First-principles data

compound, space group, theory, result
La4SiSbSe2, P2/m, r²SCAN+rVV10, energy above the hull (EAH) 32 meV per atom; cohesive energy Ec 5.48 eV per atom; electronic density of states at the Fermi level N(EF) 0.29 per eV per atom; band-structure Sommerfeld coefficient γ_band 5.52 mJ/(mol K²); density ρ 5.86 g cm⁻³; SOC-corrected formation energy -1.735 eV per atom
CrTi2HfC4, C2/m, PBEsol+DMFT, Sommerfeld coefficient γ 21.032 mJ/(mol K²)
RhNiCo4, P-1, DFT-r2SCAN, energy above the hull (EAH) 44 meV per atom; cohesive energy Ec 4.81 eV per atom; electronic density of states at the Fermi level N(EF) 0.90 per eV per atom; band-structure Sommerfeld coefficient γ_band 12.72 mJ/(mol K²); density ρ 9.66 g cm⁻³
Zn4NiPtLa2, Amm2, PBEsol+DMFT, Sommerfeld coefficient γ 8.552 mJ/(mol K²)